Computed values

- Zr2CaTeO8 in Cmmm, orthorhombic: r²SCAN lattice vibrational entropy at 50 K 11 J/(mol K), lattice vibrational entropy at 100 K 48 J/(mol K), lattice vibrational entropy at 200 K 138 J/(mol K), lattice vibrational entropy at 298 K 218 J/(mol K), lattice vibrational entropy at 600 K 397 J/(mol K), lattice vibrational entropy at 1000 K 542 J/(mol K)
- scandium titanium boride Sc2TiB6 in P6/mmm, hexagonal, (10-10) surface plane, 4.6 Å thin film: PBEsol+DMFT Sommerfeld coefficient 7.173 mJ/(mol K²)